Calculated properties

PbGeSe₂ (R3̄m, #166)
functional: r²SCAN+rVV10
total magnetic moment: 0.00 μB/formula unit

Ti2IrPd2 (I4/mmm)
functional: r²SCAN
total magnetic moment: 0.00 μB/formula unit

Co₄SiGe (Pmn2₁, #31)
functional: GGA-PBEsol
total magnetic moment: 1.09 μB/formula unit

TaNb₂Ga₂C₂ (P6₃/mmc, #194)
functional: r²SCAN
total magnetic moment: 0.00 μB/formula unit

Zn₃Mn₄O₆F₆ (I4̄3m, #217)
functional: PBE+U
remark: another spin order may be lower
total magnetic moment: 16.00 μB/formula unit

NaBaYF₆ (P3, #143)
functional: r²SCAN
total magnetic moment: 0.00 μB/formula unit

Ca₂ZrSi₃O₁₀ (P1̄, #2)
functional: r²SCAN
total magnetic moment: 0.00 μB/formula unit

Li3Zr3TiNi4In3Pb (R3m)
functional: HSE
total magnetic moment: 0.00 μB/formula unit